crystal	symmetry	functional	result
stannite Cu2CdSnSe4	I-42m	MS2	volume of the conventional unit cell 391.0 Å³; number of atoms in the cell 16
Al1 Ca3 Li2	P4/mmm	PET-MAD-S 1.6 (machine-learned potential)	unit cell volume 177.2 Å³; number of atoms in the cell 6
Ag2CdSiSe4	I-42m	r²SCAN	volume of the unit cell 411.5 Å³; number of atoms in the cell 16; volume per atom 25.72 Å³
CaPd2Si2	I4/mmm	r²SCAN	volume of the conventional unit cell (Z = 2) 174.0 Å³